r²SCAN+rVV10 predicts that Y4BiTe7 in P-4m2 has a theoretical bandgap of 0.0 eV.
r²SCAN+U gives Sr2VWO6 in Fm-3m a net magnetic moment μ of 0.0 μ_B/atom.